Crystal  Symmetry  System  Theory  Remark  Result
NH4BeF3  P21/c  -  r2SCAN+rVV10  -  powder d 0.00 pm/V; largest d with pump and harmonic polarised alike 0.00 pm/V
BaTaNbO$_6$  Cm, #8  uniaxially strained by -0.75% along [001]  GGA-PBEsol  -  energy relative to the unstrained cell 0.344 meV/atom; uniaxial stress, positive in tension -0.961 GPa
IrSbTe  P2$_1$3, #198  temperature: 600, bands: hse06, carriers: holes, doping: 19  AMSET without the carriers' screening of phonons (r2SCAN's bands fitted to HSE06's, with spin-orbit coupling)  -  mobility of holes at 600 K by AMSET 99 cm²/(V s); mobility of holes at 600 K by AMSET along the second-best axis 99 cm²/(V s); share of polar phonons in the pure crystal's scattering of holes at 600 K 89 %; rate at which polar phonons scatter holes in the pure crystal at 600 K 38.4 per ps; mobility with 10¹⁹ holes per cm³ at 600 K by AMSET 82 cm²/(V s); conductivity with 10¹⁹ holes per cm³ at 600 K by AMSET 132 S/cm
orthorhombic YCuS$_2$(100)/cubic InP(110) stack  -  -  r2SCAN+rVV10 with HSE06 band edges  -  valence offset (film less substrate) -0.851 eV; conduction offset (film less substrate) 0.418 eV
Sc$_8$GeAs$_3$Se$_4$  R$\bar{3}$m, #166  -  r²SCAN  -  field gradient Vzz (Ge) 0.03 ×10²¹ V/m²; field gradient Vzz (As) 0.36 ×10²¹ V/m²; field gradient's asymmetry (As) 0.12; quadrupole coupling size (As) 2.72 MHz; highest NQR line (As) 1.36 MHz
Ca3SiO  Imma  on the lattice of Sr3SiO  GGA-PBEsol  -  mean distance to the nearest neighbour 2.652 Å; mean distance from the Ca site to its 2 nearest neighbours 2.522 Å
KTbCu$_2$F$_8$  I422, #97  -  HSE  4f levels left out  calculated band gap 5.58 eV
V$_2$Fe$_3$Ge$_2$  R3m, #160  -  r²SCAN  -  rms displacement along one axis at 0 K (V) 0.038 Å; rms displacement along one axis at 0 K (Fe) 0.035 Å; rms displacement along one axis at 0 K (Ge) 0.035 Å
Cu2CdGeTe2Se2  C2  (11-1) surface, ending in CdTeSe over Ge and, on the other side, ending in CuTe over CuSe  r2SCAN+rVV10  -  mean surface energy 0.56 J/m²; mean tensile surface stress averaged over directions 0.6 N/m
hafnia  Pca2$_1$, #29  O interstitial (O$_\text{i}$)  PBE0  -  transition level above valence band (0/-2) 2.75 eV
anosovite-type tantalum(V) nitride  -  -  r²SCAN  -  elastic constant (C44) 125 GPa; elastic constant (C55) 133 GPa; elastic constant (C66) 63.5 GPa
Ca4P6O19  P-1  Dy on Ca's site, site 2i at 0.1 0.65 0.33  r2SCAN with HSE06 band edges  4f levels left out  transition level above valence band (+1/-1) 4.38 eV; transition level below conduction band (+1/-1) 3.05 eV
Rb$_2$NpCl$_4$F$_2$  C2/m, #12  -  r2SCAN+U  -  sizes of spin moments (with spin-orbit coupling, Np) 2.39 μB; net spin moment (with spin-orbit coupling) 2.87 μB per formula unit
BaFe$_2$Se$_3$  Pnma, #62  -  r²SCAN  -  cohesive energy 4.26 eV per atom
Li$_2$Nb$_4$O$_{11}$  C2/m, #12  -  r2SCAN+rVV10  -  nearest neighbours (Nb–O) 1.73 Å; nearest neighbours (Li–O) 1.82 Å
ZnIn$_2$SnSb$_4$  I$\bar{4}$2m, #121  hole-type charge carriers  r2SCAN + spin-orbit coupling  The undoped crystal's own electrons and holes change the coefficient by 10 μV/K or more up to 10¹⁹ per cm³ at 300 K, up to 10¹⁹ at 600 K and up to 10²⁰ at 900 K, and the second set's often at heavier doping and lower temperature too. Those values, of which some even have their sign reversed, hang on the gap, and on giving electrons and holes the same relaxation time. r2SCAN usually makes a gap too narrow. HSE06 gives these bands a gap of 0.22 eV  Seebeck coefficient at 900 K (doping 1e+18 per cm³) -80 μV/K; Seebeck coefficient at 900 K (doping 1e+19 per cm³) -2 μV/K; Seebeck coefficient at 900 K (doping 1e+20 per cm³) 164 μV/K
Sr2CoSbO6  I4/mmm  -  r2SCAN+U  -  mean Bader basin volume (Sr) 15.9 Å³; mean Bader basin volume (Co) 7.3 Å³; mean Bader basin volume (Sb) 8.4 Å³; mean Bader basin volume (O) 12.7 Å³
orthorhombic CrB(010) on top of bcc Mo(100)  -  -  r2SCAN+rVV10  -  work of separation 5.20 J/m²; shortest distance across 2.14 Å; contact potential 0.96 eV
orthorhombic C₅H₉DyN₂O₈  C222₁  -  r2SCAN+rVV10 and r2SCAN  -  strongest Raman line 79 cm-1; mean electronic permittivity 2.49
Nb$_{12}$IrGa$_3$  Pmmm, #47  -  r²SCAN  -  plasma frequency 2.93 eV; rms Fermi velocity 2.42 ×10⁵ m/s; resistivity times mean free path 15.1 ×10⁻¹⁶ Ω m²; lowest plasma frequency 2.63 eV; highest plasma frequency 3.29 eV; resistivity times mean free path along best axis 13.0 ×10⁻¹⁶ Ω m²
BaCaV$_4$N$_8$  P$\bar{3}$1m, #162  -  HSE  -  calculated least direct gap 2.38 eV
InGaAs$_2$  I$\bar{4}$2d, #122  Ga interstitial (Ga$_\text{i}$), under the most favorable growth conditions for the defect  r2SCAN+rVV10 with HSE06 band edges  further charges may be stable  formation energy with Fermi level at valence band top (charge +2) 1.86 eV; formation energy with Fermi level at valence band top (charge +1) 1.78 eV; formation energy with Fermi level at valence band top (charge 0) 2.63 eV
Fr2KEuBr6  Fm-3m  -  r2SCAN+rVV10  -  mean electron mass 4.70 electron masses
RbAgHfTe$_3$  P2$_1$/m, #11  -  HSE  -  calculated least direct gap 0.77 eV; calculated band gap with spin-orbit coupling 0.58 eV; calculated least direct gap with spin-orbit coupling 0.61 eV